Computed values

NiSb2 in Pnnm / HSE06 (remark: doubtful: it includes the strain energy of another functional's geometry) / formation energy: -0.26 eV per atom; vs measured: formation enthalpy = -74.1 kJ/mol (ε)